First-principles data

* AgAuMgY (I4/mmm): DFT-r2SCAN unit-cell volume 330.1 Å³, number of formula units Z 4, volume per atom 20.63 Å³
* low quartz (silica): DFT (LDA) unit-cell volume (9 atoms) 105.8 Å³, volume per atom 11.76 Å³
* GeSi7 (P-43m): DFT (LDA) unit-cell volume 160.3 Å³, number of formula units Z 1
* La2Mn2RhSi5 (Ibam): DFT-PBE unit-cell volume 692.0 Å³, number of atoms in the cell 40
* CsMnF4·2H2O (C2/c): r2SCAN+U unit-cell volume (48 atoms) 617.8 Å³
* Cd5HgS3Se3 (P3m1): r2SCAN+D3(BJ) unit-cell volume (12 atoms) 322.1 Å³, volume per atom 26.84 Å³
* LiMn(AsO4)(CO3) (P21): r2SCAN+U unit-cell volume (Z = 2) 279.6 Å³, volume per atom 12.71 Å³
* AlCdSbSe (R3m): DFT-r2SCAN unit-cell volume (hexagonal axes) 348.0 Å³, number of formula units Z 3
* C2CsCu (P4/mmm): SG4 unit-cell volume 111.5 Å³, number of formula units Z 1
* vanadium carbide (Immm): PET-OMat-S (machine-learned potential) unit-cell volume 36.02 Å³, number of formula units Z 2, volume per atom 9.006 Å³
* ThSn2 (Cmcm): DFT-r2SCAN unit-cell volume 343.0 Å³, number of formula units Z 4
* AlO4W (C2/m): PET-OMat-S+D3(BJ) (machine-learned potential) (remark: doubtful) unit-cell volume (24 atoms) 249.6 Å³
* In2Pb (Fm-3m): DFT (LDA) unit-cell volume (Z = 4) 370.3 Å³
* AuPd3 (R-3m): PET-OMat-S (machine-learned potential) unit-cell volume (hexagonal axes, 12 atoms) 191.1 Å³, volume per atom 15.92 Å³
* ordered Al0.5Ga0.5Sb (P3m1): PET-OMat-S (machine-learned potential) unit-cell volume 120.6 Å³, number of atoms in the cell 4
* AlAs4Ga6InP4 (P1): DFT-PBEsol unit-cell volume 352.3 Å³, number of formula units Z 1, volume per atom 22.02 Å³
* solid hydrogen peroxide (HO) (P4_12_12): rVV10 unit-cell volume 121.6 Å³, number of formula units Z 8
* Hf9Ta7N24 (R-3): DFT-r2SCAN unit-cell volume (hexagonal axes) 1466 Å³, number of atoms in the cell 120
* InAl6Sb7 (R3m): PET-OMat-S+D3(BJ) (machine-learned potential) unit-cell volume (hexagonal axes) 1256 Å³, number of atoms in the cell 42
* Li2Pd3 (P6_3/mmc): DFT-r2SCAN unit-cell volume (10 atoms) 139.5 Å³
* Dy4Ni3Ir (Pmm2): DFT-r2SCAN unit-cell volume 160.4 Å³, number of formula units Z 1
* Fe2P2Ta (P-3m1): DFT-PBEsol unit-cell volume (Z = 1) 64.70 Å³
* chromium(II) oxide (P4_2/mmc): SevenNet-0 (machine-learned potential) (remark: not the ground state) unit-cell volume 50.12 Å³, number of atoms in the cell 4
* BMnO3 (R-3c): PET-OMat-S (machine-learned potential) unit-cell volume (hexagonal axes, Z = 6) 281.7 Å³, volume per atom 9.390 Å³
* Cu4NbTi4W3 (Fmm2): MACE-MPA-0 (machine-learned potential) unit-cell volume 723.8 Å³, number of atoms in the cell 48
* ordered Hf0.5Ti0.5C (C2/m): DFT-PBEsol unit-cell volume 177.9 Å³, number of atoms in the cell 16, volume per atom 11.12 Å³
* MgPt6Zn (Fm-3m): DFT-r2SCAN unit-cell volume 478.8 Å³, number of formula units Z 4
* double perovskite Ba2LiO6Re: DFT-PBE unit-cell volume 549.9 Å³, number of atoms in the cell 40, volume per atom 13.75 Å³
* L12 niobium trialuminide: DFT-r2SCAN unit-cell volume (4 atoms) 62.80 Å³, volume per atom 15.70 Å³
* Ge2SnTe3 (P-3m1): DFT-PBEsol unit-cell volume 164.5 Å³, number of formula units Z 1
* Ge4Hf2Ni4W (Immm): HISS unit-cell volume 307.8 Å³, number of atoms in the cell 22
* SrDyMn2O5 (P4/nmm): PBE+U unit-cell volume (18 atoms) 237.2 Å³, volume per atom 13.18 Å³